We ran PBEsol on TaAu<sub>6</sub>Sb (space group P4/mmm) and found that its formation energy from the elements is 0.08 eV/atom.

We ran r2SCAN on AgBS<sub>2</sub> (space group I-42d) (remark: signs depend on the cell's orientation) and found that its electrooptic constant r<sub>41</sub> is -2.21 pm/V and its electrooptic constant r<sub>63</sub> is -1.53 pm/V.

We ran r2SCAN on PdInGa5 (space group P4/mmm) and found that its reflectance (λ = 450 nm) is 85 %, its reflectance (λ = 550 nm) is 85 %, its reflectance (λ = 633 nm) is 85 % and its reflectance (λ = 650 nm) is 85 %.

We ran r2SCAN on V<sub>3</sub>Cr<sub>3</sub>GeSi (space group Ia-3) and found that its orientationally averaged coefficient of linear thermal expansion α<sub>L</sub> at 300 K from fully quasiharmonic r²SCAN calculations is 7.4 ×10⁻⁶ K⁻¹ and its proportion of the positive part of the thermal expansion coefficient α at 300 K cancelled by phonons with Grüneisen parameter γ < 0, from the r2SCAN functional is 0.00 %.

We ran PET-OMat-S (machine-learned potential) on Al3BP3As (space group Pmm2) and found that its B<sub>0</sub> is 89 GPa.

We ran r2SCAN on BiPtSe (space group P2<sub>1</sub>3) (remark: metallic, and in good metals electrons carry most of the heat) and found that its electronic contribution to the thermal conductivity at 300 K (Wiedemann–Franz law) is 16 W m-1 K-1, its B/G is 2.83, its v<sub>l</sub> is 3.56 km s⁻¹, its speed of sound (transverse waves) is 1.75 km s⁻¹, its mean acoustic wave velocity is 1.96 km s⁻¹, its Debye temperature (Θ<sub>D</sub>) is 205 K and its minimum phonon thermal conductivity is 0.49 W m-1 K-1.

We ran r2SCAN on chalcopyrite silver gallium selenide and found that its Ag RMS displacement per axis at 298 K is 0.182 Å, its Ga RMS displacement per axis at 298 K is 0.115 Å and its Se RMS displacement per axis at 298 K is 0.124 Å.

When BaPtAgBi<sub>2</sub> (space group P4/nmm) is calculated with r2SCAN+rVV10, the imaginary part of the interband dielectric function at 0.5 eV is 42, the imaginary part of the interband dielectric function at 0.75 eV is 36, the imaginary part of the interband dielectric function at 1 eV is 23, the imaginary part of the interband dielectric function at 1.25 eV is 18, the imaginary part of the interband dielectric function at 1.5 eV is 17 and the imaginary part of the interband dielectric function at 2 eV is 11.